Calculated properties

DFT-HSE06 gives CuCo3Sn2S8 (Imm2) a calculated spin-resolved band gap (one channel) of 1.39 eV.

DFT-HSE06 gives ScTa2O6 (P321) a calculated spin-resolved band gap (one channel) of 5.15 eV.

DFT-HSE06 gives tetragonal Sr2FeZrO6 (P4/mmm, No. 123) a calculated spin-resolved band gap (one channel) of 2.23 eV.

DFT-HSE06 predicts that hexagonal Pa(SO4)3 (P63/m, No. 176) has a calculated spin-resolved band gap (one channel) of 4.05 eV.

DFT-HSE06 predicts that CaTi4S8 (R-3m) has a calculated spin-resolved band gap (one channel) of 1.04 eV.

DFT-HSE06 gives trigonal NiGeAsO6 (P-31c, No. 163) a calculated spin-resolved band gap (one channel) of 5.13 eV.

DFT-HSE06 gives rhombohedral SrRu3O12 (R3c, No. 161) a calculated spin-resolved band gap (one channel) of 3.96 eV.

DFT-HSE06 predicts that Sr2Ir3O9 (I23) has a calculated spin-resolved band gap (one channel) of 1.65 eV.

DFT-HSE06 gives trigonal BaAl(PO4)2 (P-3m1, No. 164) a calculated spin-resolved band gap (one channel) of 7.85 eV.

DFT-HSE06 gives Cs2NaMnI6 (P-3m1) a calculated spin-resolved band gap (one channel) of 3.82 eV.

DFT-HSE06 gives cubic CsNi2F6 (Fd-3m, No. 227) a calculated spin-resolved band gap (one channel) of 5.50 eV.

DFT-HSE06 predicts that trigonal Ba3MgFe2O9 (P-3m1, No. 164) has a calculated spin-resolved band gap (one channel) of 2.17 eV.

DFT-HSE06 predicts that tetragonal SrLaMn2O6 (I-42m, No. 121) has a calculated spin-resolved band gap (one channel) of 4.16 eV.

DFT-HSE06 gives cubic Li6CrH8 (Fm-3m, No. 225) a calculated spin-resolved band gap (one channel) of 4.55 eV.

DFT-HSE06 gives cubic Rb4Pa3NpS12 (Im-3m, No. 229) (remark: HSE06's gap comes out well under the semilocal one, so its electrons may have settled in another state) a calculated spin-resolved band gap (one channel) of 2.01 eV.

DFT-HSE06 predicts that orthorhombic BaCaF5 (Pmmm, No. 47) has a calculated spin-resolved band gap (one channel) of 9.79 eV.